Simulation summary

| compound | space group | theory | result |
|---|---|---|---|
| ZnGaPO | P2₁, monoclinic | r²SCAN+rVV10 | conventional cell volume (24 atoms) 381.8 Å³ |
| AgIn | I4₁/amd, tetragonal | r2SCAN meta-GGA | unit cell volume (Z = 4) 163.9 Å³ |
| MgRh₅ | P-62m, hexagonal | MACE-MPA-0 (machine-learned potential) | volume of the conventional unit cell 85.98 Å³; number of formula units Z 1 |
| AgHg₃Cl₃ | P4/mmm, tetragonal | HSEsol | conventional cell volume 202.5 Å³; number of atoms in the cell 7 |
| BaCa3ZnAg | Imm2 | HISS | unit cell volume 843.2 Å³; number of atoms in the cell 24 |
| Hf₃S₄Se₂ | C2/m, monoclinic | PET-MAD-S 1.6+D3(BJ) (machine-learned potential) | conventional cell volume (Z = 2) 421.6 Å³ |
| CaSnN2 | R-3m | SevenNet-0 (machine-learned potential) | cell volume V (hexagonal axes, Z = 3) 160.4 Å³ |
| RhCu₂Sn | C2/m, monoclinic | DFT (PBEsol) | unit cell volume 112.4 Å³; number of formula units Z 2 |
| Ga3AlNSb3 | Cm | DFT (PBEsol) | unit cell volume (Z = 2) 372.7 Å³; volume per atom 23.29 Å³ |
| AuAg | Pmma, orthorhombic | EAM (force field) | cell volume (Z = 2) 67.42 Å³ |
| Tm₂NiSn₆ | Cmmm, orthorhombic | r²SCAN+rVV10 | conventional cell volume 417.8 Å³; number of atoms in the cell 18; volume per atom 23.21 Å³ |
| InAu₃O₂ | R-3m, rhombohedral | SevenNet-l3i5 (machine-learned potential) | unit cell volume (hexagonal axes, 18 atoms) 326.3 Å³ |
| Be₃Hg₅S₇Se | P3m1, trigonal | PET-OMat-S (machine-learned potential) | cell volume 356.9 Å³; number of atoms in the cell 16 |
| AuPd₃ | R-3m, rhombohedral | DFT (PBE) | unit cell volume (hexagonal axes) 191.6 Å³; number of atoms in the cell 12 |
| BaGd₂O₃ | C2/m, monoclinic | DFT (PBEsol) | cell volume V 190.2 Å³; number of atoms in the cell 12 |
| Al₂GeO₅ | C2/c, monoclinic | r2SCAN meta-GGA | unit cell volume (32 atoms) 288.3 Å³ |
| AsGaB₂N₄ | Pm, monoclinic | DFT (PBEsol) | cell volume V 70.39 Å³; number of atoms in the cell 8 |
| Mg2Zn5S7 | R3m | SOGGA | unit cell volume (hexagonal axes) 837.7 Å³; number of atoms in the cell 42; volume per atom 19.95 Å³ |
| BaSn2BrF5 | P4/nmm | r2SCAN meta-GGA | unit cell volume 328.7 Å³; number of atoms in the cell 18 |
| AlInSe2 | Cm | DFT-LDA | unit cell volume 420.5 Å³; number of formula units Z 4 |
| Sc₂In₃GaN₆ | C2/m, monoclinic | r²SCAN+D3(BJ) | volume of the unit cell (Z = 2) 277.6 Å³ |
| KNbO3 | Pm-3m | DFT (PBE) | unit cell volume (5 atoms) 65.43 Å³; volume per atom 13.09 Å³ |
| HfZrSeS₅ | Pm, monoclinic | SevenNet-l3i5+D3(BJ) (machine-learned potential) | unit cell volume 165.7 Å³; number of formula units Z 1 |
| YHf₄S₈ | R-3m, rhombohedral | r2SCAN meta-GGA | conventional cell volume (hexagonal axes, Z = 3) 862.3 Å³ |